Calculated properties

PBE run on CsNbO3 (cesium niobate) (Amm2) finished: volume of the unit cell = 193.4 Å³, number of formula units Z = 2
r2SCAN run on RbCd(NO2)3 (R3) finished: volume of the unit cell (hexagonal axes) = 463.0 Å³, number of formula units Z = 3
r2SCAN+rVV10 run on SrNiGe2 (strontium nickel germanide) (Cmcm) finished: volume of the unit cell = 311.7 Å³, number of formula units Z = 4, volume per atom = 19.48 Å³
PBEsol run on NiCu5 intermetallic (C2/m) finished: volume of the unit cell = 133.4 Å³, number of atoms in the cell = 12, volume per atom = 11.11 Å³
SevenNet-0 (machine-learned potential) run on Sr2AlTaO6 (strontium aluminum tantalate) (P4/mmm) finished: volume of the unit cell (10 atoms) = 123.8 Å³
r2SCAN run on Zr4Mn3Fe3Co2 intermetallic (P-6m2) finished: volume of the unit cell (12 atoms) = 185.5 Å³, volume per atom = 15.46 Å³
MACE-MPA-0 (machine-learned potential) run on GeHfO4 (P63mc) finished: volume of the unit cell = 306.6 Å³, number of atoms in the cell = 12, volume per atom = 25.55 Å³
PBE run on NaCl-type lithium bromide finished: volume of the unit cell = 166.9 Å³, number of formula units Z = 4
r2SCAN run on ZrP2 (zirconium diphosphide) (Pnma) finished: volume of the unit cell (12 atoms) = 202.1 Å³
LDA run on Ga3Ge (gallium germanide) (Fm-3m) finished: volume of the unit cell (Z = 4) = 281.7 Å³, volume per atom = 17.61 Å³
HSE06 run on Ca2AuO2Br (R-3m) finished: volume of the unit cell (hexagonal axes) = 360.0 Å³, number of atoms in the cell = 18
r2SCAN run on Ni2HfSn intermetallic (P63/mmc) finished: volume of the unit cell (8 atoms) = 124.6 Å³
PET-MAD-S 1.6 (machine-learned potential) run on Al2SbBi (I-42d) finished: volume of the unit cell (Z = 4) = 494.2 Å³
PBEsol run on RuIr3Si8 (ruthenium iridium silicide) (Cmmm) finished: volume of the unit cell (24 atoms) = 363.7 Å³, volume per atom = 15.15 Å³
r2SCAN+rVV10 run on PbBiO2Br (P4/mmm) finished: volume of the unit cell = 403.8 Å³, number of formula units Z = 4
r2SCAN+D4 run on Zn2Si (zinc silicide) (Fm-3m) finished: volume of the unit cell = 196.9 Å³, number of atoms in the cell = 12, volume per atom = 16.40 Å³